r2SCAN + spin-orbit coupling predicts that 3R-molybdenum ditelluride (remark: The undoped crystal's own electrons and holes change the coefficient by 10 μV/K or more up to 10¹⁹ per cm³ at 900 K, and the second set's often at heavier doping and lower temperature too. Those values hang on the gap, and on giving electrons and holes the same relaxation time. r2SCAN usually makes a gap too narrow. HSE06 gives these bands a gap of 1.18 eV) has a undoped Seebeck coefficient (600 K) of -244 μV/K and a undoped Seebeck coefficient (900 K) of -141 μV/K.